Simulation summary

WSTe [R3m] by PBE+D3(BJ) -> volume of the conventional unit cell (hexagonal axes, Z = 3) 183.2 Å³
VCrI₆ [#162] by r²SCAN+rVV10 -> conventional cell volume (Z = 1) 282.6 Å³
NiTi2O2(PO4)2 [P21/c] by r²SCAN+U -> conventional cell volume (30 atoms) 344.7 Å³
WC-type vanadium nitride [#187] by GFN1-xTB (tight binding) -> cell volume (2 atoms) 15.58 Å³
In₂Mg₂O₅ [#194] by PBEsol -> unit cell volume 233.5 Å³, number of formula units Z 2
Ni5Sn [Cmmm] by HISS -> cell volume V (Z = 2) 139.5 Å³
NiNb₅ [#123] by SevenNet-l3i5 (machine-learned potential) -> unit-cell volume (Z = 1) 102.9 Å³
Bi₂SiS₅ [#19] by r²SCAN+rVV10 -> unit cell volume (32 atoms) 833.3 Å³
GaBr₂I [#12] by r²SCAN+D3(BJ) -> cell volume 487.0 Å³, number of formula units Z 4
Pt₆Zr₇Lu₃ [#38] by r²SCAN -> unit cell volume 652.8 Å³, number of atoms in the cell 32
V₃Nb₄TaZr₄N₄ [#107] by r²SCAN -> conventional cell volume (Z = 2) 464.7 Å³, volume per atom 14.52 Å³
InFeLa₄ [#71] by r²SCAN -> cell volume V 729.6 Å³, number of formula units Z 4
beta′-ZnAu by LDA -> unit cell volume (Z = 1) 29.84 Å³, volume per atom 14.92 Å³
MnLi₂N₂ [#122] by r²SCAN -> unit cell volume (20 atoms) 201.4 Å³
HfAg₃KSe₄ [#215] by PBEsol -> volume of the unit cell 260.0 Å³, number of atoms in the cell 9, volume per atom 28.88 Å³
Cr2CSn [P63/mmc] by PBEsol -> unit cell volume (8 atoms) 100.2 Å³, volume per atom 12.52 Å³